Calculated properties

According to DFT-r2SCAN, Gd4Ni6Al23 [C2/m] has a minimum nickel–aluminum bond distance d_min of 2.32 Å, a minimum Al–Al interatomic distance of 2.59 Å and a minimum gadolinium–aluminum bond distance d_min of 3.04 Å. According to DFT-r2SCAN, intermetallic YAu3Ga [Pnma] has a minimum gold–gallium bond distance d_min of 2.49 Å, a minimum Au–Au interatomic distance of 2.74 Å and a minimum yttrium–gold bond distance d_min of 3.00 Å. According to r²SCAN+rVV10, C22H42N4NiO6 [P-1] has a minimum hydrogen–oxygen bond distance d_min of 1.01 Å, a minimum nitrogen–hydrogen bond distance d_min of 1.02 Å, a minimum hydrogen–carbon bond distance d_min of 1.09 Å, a minimum carbon–oxygen bond distance d_min of 1.26 Å and a minimum nitrogen–nickel bond distance d_min of 2.07 Å. At the r²SCAN+U+rVV10 level, fresnoite-type H8N2O8V3 shows a minimum nitrogen–hydrogen bond distance d_min of 1.02 Å and a minimum vanadium–oxygen bond distance d_min of 1.60 Å. At the DFT-r2SCAN level, intermetallic Mg7PdIn2 [C2/c] shows a minimum magnesium–palladium bond distance d_min of 2.62 Å and a minimum magnesium–indium bond distance d_min of 2.91 Å. According to DFT-r2SCAN, intermetallic Ti3Co4Zn [R-3m] has a minimum titanium–cobalt bond distance d_min of 2.48 Å and a minimum cobalt–zinc bond distance d_min of 2.57 Å. At the r²SCAN+rVV10 level, C2H4N6O [Pnn2] shows a minimum hydrogen–nitrogen bond distance d_min of 1.01 Å, a minimum carbon–hydrogen bond distance d_min of 1.10 Å, a minimum carbon–oxygen bond distance d_min of 1.22 Å, a minimum N–N interatomic distance of 1.28 Å and a minimum carbon–nitrogen bond distance d_min of 1.32 Å. At the r²SCAN+rVV10 level, silver indium gallium telluride (AgInGa4Te8) [C2] shows a minimum gallium–tellurium bond distance d_min of 2.58 Å, a minimum silver–tellurium bond distance d_min of 2.75 Å and a minimum indium–tellurium bond distance d_min of 2.81 Å. At the DFT-r2SCAN level, intermetallic Ta6NbW3 [P21/m] shows a minimum tantalum–tungsten bond distance d_min of 2.77 Å, a minimum tantalum–niobium bond distance d_min of 2.83 Å and a minimum Ta–Ta interatomic distance of 2.83 Å. At the r²SCAN+rVV10 level, GeI6Pu [C2/m] shows a minimum plutonium–iodine bond distance d_min of 2.97 Å and a minimum germanium–iodine bond distance d_min of 2.98 Å. At the r²SCAN+rVV10 level, Y4SnGeTe2 [I-4m2] shows a minimum yttrium–germanium bond distance d_min of 2.89 Å, a minimum yttrium–tin bond distance d_min of 3.01 Å and a minimum yttrium–tellurium bond distance d_min of 3.05 Å. At the DFT-r2SCAN level, lithium calcium fluoride (Li2Ca5F12) [C2/m] shows a minimum lithium–fluorine bond distance d_min of 1.93 Å and a minimum calcium–fluorine bond distance d_min of 2.19 Å. According to r²SCAN+rVV10, C22H18N4O2S2 [P-1] has a minimum hydrogen–nitrogen bond distance d_min of 1.02 Å, a minimum carbon–hydrogen bond distance d_min of 1.08 Å, a minimum carbon–oxygen bond distance d_min of 1.23 Å, a minimum carbon–nitrogen bond distance d_min of 1.33 Å, a minimum C–C interatomic distance of 1.38 Å and a minimum carbon–sulfur bond distance d_min of 1.68 Å. At the r²SCAN+rVV10 level, La2PTe [R-3m] shows a minimum lanthanum–phosphorus bond distance d_min of 2.99 Å and a minimum lanthanum–tellurium bond distance d_min of 3.28 Å. According to r²SCAN+U+rVV10, Br2CoF2Rb2 [C2/m] has a minimum cobalt–fluorine bond distance d_min of 1.92 Å, a minimum rubidium–fluorine bond distance d_min of 2.69 Å and a minimum cobalt–bromine bond distance d_min of 2.73 Å. At the DFT-r2SCAN level, CsGeO5Pa [C2/c] shows a minimum germanium–oxygen bond distance d_min of 1.77 Å, a minimum protactinium–oxygen bond distance d_min of 2.11 Å and a minimum cesium–oxygen bond distance d_min of 2.86 Å. At the r²SCAN+rVV10 level, AuBr2ClRb [C2/m] shows a minimum gold–chlorine bond distance d_min of 2.31 Å, a minimum gold–bromine bond distance d_min of 2.49 Å and a minimum rubidium–chlorine bond distance d_min of 3.32 Å. According to DFT-r2SCAN, CaMg3Ga [P21/m] has a minimum magnesium–gallium bond distance d_min of 2.76 Å and a minimum calcium–gallium bond distance d_min of 3.14 Å. According to DFT-r2SCAN, Cr2S2Se [Immm] has a minimum chromium–sulfur bond distance d_min of 2.39 Å and a minimum chromium–selenium bond distance d_min of 2.53 Å. At the r²SCAN+rVV10 level, Sr2Pd3PtBi4 [P-4m2] shows a minimum palladium–bismuth bond distance d_min of 2.68 Å, a minimum platinum–bismuth bond distance d_min of 2.76 Å and a minimum strontium–palladium bond distance d_min of 3.50 Å. According to DFT-r2SCAN, sodium lanthanum niobium oxide (NaLaNb2O7) [I-4m2] has a minimum niobium–oxygen bond distance d_min of 1.78 Å, a minimum sodium–oxygen bond distance d_min of 2.33 Å and a minimum lanthanum–oxygen bond distance d_min of 2.67 Å. According to DFT-r2SCAN, BaSnB12 [Fm-3m] has a minimum B–B interatomic distance of 1.73 Å, a minimum barium–boron bond distance d_min of 3.11 Å and a minimum tin–boron bond distance d_min of 3.11 Å. At the r²SCAN+rVV10 level, Cs3Mg2Cl7 [I4/mmm] shows a minimum magnesium–chlorine bond distance d_min of 2.48 Å and a minimum cesium–chlorine bond distance d_min of 3.47 Å. According to DFT-r2SCAN, Sr2LuOsO6 [P21/c] has a minimum osmium–oxygen bond distance d_min of 1.96 Å, a minimum lutetium–oxygen bond distance d_min of 2.17 Å and a minimum strontium–oxygen bond distance d_min of 2.55 Å. According to r²SCAN+rVV10, Mg5O(OH)8 [P-3m1] has a minimum oxygen–hydrogen bond distance d_min of 0.96 Å and a minimum magnesium–oxygen bond distance d_min of 2.07 Å. At the r²SCAN+rVV10 level, Cs3SnCl7 [P4/mbm] shows a minimum tin–chlorine bond distance d_min of 2.43 Å and a minimum cesium–chlorine bond distance d_min of 3.42 Å. At the DFT-r2SCAN level, C3Se2Y6 [C2/m] shows a minimum yttrium–carbon bond distance d_min of 2.48 Å and a minimum yttrium–selenium bond distance d_min of 2.91 Å. According to DFT-r2SCAN, intermetallic Ni5CuZn4 [P4/mmm] has a minimum nickel–copper bond distance d_min of 2.44 Å and a minimum nickel–zinc bond distance d_min of 2.45 Å. At the DFT-r2SCAN level, intermetallic Ti3Zn2In2 [Cmmm] shows a minimum Zn–Zn interatomic distance of 2.45 Å, a minimum zinc–indium bond distance d_min of 2.68 Å, a minimum titanium–zinc bond distance d_min of 2.79 Å and a minimum Ti–Ti interatomic distance of 2.97 Å. At the DFT-r2SCAN level, BiPdPtO6 [P-31c] shows a minimum palladium–oxygen bond distance d_min of 1.99 Å, a minimum platinum–oxygen bond distance d_min of 1.99 Å and a minimum bismuth–oxygen bond distance d_min of 2.29 Å. According to DFT-r2SCAN, pentlandite-type Co8RuS8 has a minimum cobalt–sulfur bond distance d_min of 2.12 Å and a minimum ruthenium–sulfur bond distance d_min of 2.36 Å. At the DFT-r2SCAN level, BaHAsO4·H2O [Pbca] shows a minimum hydrogen–oxygen bond distance d_min of 0.98 Å, a minimum arsenic–oxygen bond distance d_min of 1.67 Å and a minimum barium–oxygen bond distance d_min of 2.72 Å.